First-principles data

With DFT (r2SCAN), we obtain for ZnAuSr3 [Pmmn, no. 59] a L* (CIELAB colour) of 83, a CIE 1976 a* coordinate of 0.00, a CIE b* of 18 and a colour coordinate C* (CIELAB) of 18.

Calculations on W incorporated on the Y sublattice (WY) in yttrium aluminum garnet (Al5Y3O12) with r2SCAN with HSE06 band edges yield a number of singly occupied orbitals in the +3 charge state of 0.00, a number of singly occupied orbitals in the +2 charge state of 1, a number of singly occupied orbitals in the +1 charge state of 2, a number of singly occupied orbitals in the 0 charge state of 1 and a number of singly occupied orbitals in the -1 charge state of 0.00.

With DFT (r2SCAN), we obtain for Ba8Pt5 [Amm2] a N(EF) of 0.45 per eV per atom.

With hybrid DFT (HSE06), we obtain for KBaVO4 [Pnma] a theoretical band gap of 5.6 eV.

With DFT (r2SCAN), we obtain for Hf5Te4 [I4/m, no. 87] a Hf 5d orbital occupancy per atom of 3.3, a barycentre of the filled part of the Hf 5d band referenced to the Fermi energy of -2.19 eV, a Te 5s orbital occupancy per atom of 1.7, a barycentre of the filled part of the Te 5s band referenced to the Fermi energy of -12.56 eV, a Te 5p orbital occupancy per atom of 4.2 and a barycentre of the filled part of the Te 5p band referenced to the Fermi energy of -4.31 eV.

Calculations on Zn3AgLa [Cmcm, no. 63] with DFT (r2SCAN) yield a shear modulus G of 20.4 GPa, a Young modulus of 56.2 GPa, a negative ratio of transverse to axial strain of 0.38, a density ρ of 7.30 g cm⁻³, a K of 75.3 GPa and a universal elastic anisotropy index of 0.35.

Calculations on Ca4TbO10B3 [Cm, no. 8] with DFT (r2SCAN) yield a highest polar longitudinal optical phonon frequency of 1363 cm^-1.

Calculations on a (100)-oriented film of NiSr2O3Cl (about 8 Å thick, with manganese in place of the outermost nickel) with PBEsol+DMFT yield a largest long-lived d-shell local moment in the paramagnetic state of 3.006 Bohr magnetons and a largest instantaneous d-shell moment m_inst of 3.194 Bohr magnetons.